Simulation summary

Na₂NiRh₂S₆ (#12) by DFT-r2SCAN → E above hull 28 meV/atom, cohesive energy E_c 3.99 eV/atom, ρ_calc 4.06 g/cm³
TaO₂ (#88) by DFT-r2SCAN → E above hull 44 meV/atom, cohesive energy E_c 7.39 eV/atom, ρ_calc 10.07 g/cm³, SOC-corrected formation energy -2.842 eV/atom [experiment: TaO2 (tetragonal, P42/mnm): density 10 g/cm³ (298 K)]
cubic SrMnO₃ by r2SCAN+U → E above hull 40 meV/atom, ρ_calc 5.78 g/cm³
RbKAgP (#11) by r2SCAN+rVV10 → E above hull 2 meV/atom, cohesive energy E_c 2.54 eV/atom, ρ_calc 3.78 g/cm³
Li₃NpO₄ (#139) by DFT-r2SCAN → E above hull 9 meV/atom, cohesive energy E_c 5.27 eV/atom, ρ_calc 6.43 g/cm³, SOC-corrected formation energy -2.728 eV/atom
Li₄VTe₃O₁₂ (#3) by DFT-r2SCAN → E above hull 71 meV/atom, cohesive energy E_c 4.28 eV/atom, ρ_calc 4.90 g/cm³, SOC-corrected formation energy -1.674 eV/atom
Ba₂GdAlTe₅ (#2) by r2SCAN+rVV10 → E above hull 0.0 meV/atom, cohesive energy E_c 4.37 eV/atom, ρ_calc 5.68 g/cm³, SOC-corrected formation energy -1.586 eV/atom
Sr2ZnO2BrCl (I4mm) by DFT-r2SCAN → E above hull 15 meV/atom, cohesive energy E_c 4.38 eV/atom, ρ_calc 4.80 g/cm³
C3H10Cl2N2O4 (P-1) by r2SCAN+rVV10 → E above hull 654 meV/atom, cohesive energy E_c 3.54 eV/atom, ρ_calc 1.76 g/cm³
Cu2PS5 (P1) by r2SCAN+rVV10 → E above hull 88 meV/atom, cohesive energy E_c 3.59 eV/atom, ρ_calc 3.28 g/cm³
NaNpWO4(SO4) (C2) by DFT-r2SCAN → E above hull 30 meV/atom, cohesive energy E_c 5.65 eV/atom, ρ_calc 6.45 g/cm³, SOC-corrected formation energy -2.367 eV/atom
Ba₂Be₂HfO₆ (#166) by DFT-r2SCAN → E above hull 34 meV/atom, cohesive energy E_c 6.42 eV/atom, ρ_calc 6.41 g/cm³, SOC-corrected formation energy -3.232 eV/atom
Rb₂BaPaS₄ (#10) by r2SCAN+rVV10 → E above hull 16 meV/atom, cohesive energy E_c 4.80 eV/atom, ρ_calc 4.44 g/cm³, SOC-corrected formation energy -1.919 eV/atom
NaSr₃Be₃(BO₃)₃F₄ (#160) by DFT-r2SCAN → E above hull 44 meV/atom, cohesive energy E_c 6.01 eV/atom, ρ_calc 3.52 g/cm³
BaCrSn₂F₈ (#2) by r2SCAN+U+rVV10 → E above hull 74 meV/atom, ρ_calc 5.24 g/cm³, SOC-corrected formation energy -2.946 eV/atom
Mn₂TeO₆ (#136) by r2SCAN+U → E above hull 0.0 meV/atom, ρ_calc 5.61 g/cm³, SOC-corrected formation energy -1.655 eV/atom [experiment: density 5.72 g/cm³ (trirutile, powder, X-ray density)]